ZnCuF5 in C2/c by DFT-r2SCAN => shear modulus G 29.6 GPa, E-modulus 79.5 GPa, Poisson's ratio σ 0.34, theoretical density 4.52 g/cc, K 83.6 GPa, universal elastic anisotropy index 4.8
Al4Ni5Ta in P4/mmm by DFT-r2SCAN => shear modulus G 79.9 GPa, E-modulus 210 GPa, Poisson's ratio σ 0.31, theoretical density 7.94 g/cc, K 187 GPa, universal elastic anisotropy index 1.8
Cd2Hg in I4/mmm by DFT-r2SCAN => shear modulus G 12 GPa, E-modulus 33 GPa
PaBe2Cs3O6 in P-3m1 by DFT-r2SCAN => shear modulus G 24.9 GPa, E-modulus 64.3 GPa, Poisson's ratio σ 0.29, theoretical density 5.53 g/cc, K 44.0 GPa, universal elastic anisotropy index 4.6
Ba8N2S in C2/m by r²SCAN+rVV10 => shear modulus G 3.8 GPa, E-modulus 9.9 GPa, Poisson's ratio σ 0.31, theoretical density 3.39 g/cc, K 8.6 GPa, universal elastic anisotropy index 1.7
AgCoHf4 in P4/mmm by DFT-r2SCAN => shear modulus G 63.3 GPa, E-modulus 163 GPa, Poisson's ratio σ 0.28, theoretical density 12.7 g/cc, K 125 GPa, universal elastic anisotropy index 0.58
IrRuSrAs2 in I-4m2 by DFT-r2SCAN => shear modulus G 36.5 GPa, E-modulus 96.7 GPa, Poisson's ratio σ 0.33, theoretical density 8.73 g/cc, K 86.2 GPa, universal elastic anisotropy index 3.7
AlZnHf4 in C2/m by DFT-r2SCAN => shear modulus G 63.3 GPa, E-modulus 161 GPa, Poisson's ratio σ 0.27, theoretical density 11.2 g/cc, K 117 GPa, universal elastic anisotropy index 2.2
Y2Pd9In in P4/mmm by DFT-r2SCAN => shear modulus G 50.4 GPa, E-modulus 135 GPa, Poisson's ratio σ 0.34, theoretical density 10.3 g/cc, K 144 GPa, universal elastic anisotropy index 1.0
Hf6CN2 in C2/m by DFT-r2SCAN => shear modulus G 93 GPa, E-modulus 238 GPa
BiBa6P3 in P21/m by r²SCAN+rVV10 => shear modulus G 11.8 GPa, E-modulus 31.1 GPa, Poisson's ratio σ 0.32, theoretical density 4.66 g/cc, K 28.8 GPa, universal elastic anisotropy index 0.39
YCrGe3 in P63/mmc by DFT-r2SCAN => shear modulus G 44.7 GPa, E-modulus 114 GPa, Poisson's ratio σ 0.28, theoretical density 6.45 g/cc, K 84.3 GPa, universal elastic anisotropy index 0.20